DFT results

[DFT (r2SCAN)] CaPt4In6 in I-42m (remark: metallic, and in good metals electrons carry most of the heat): K/G = 2.33, longitudinal sound velocity vL = 4.00 km/s, transverse wave speed cT = 2.09 km/s, average elastic wave velocity vm = 2.34 km/s, Debye temperature TD = 248 K, minimum lattice thermal conductivity = 0.58 W m-1 K-1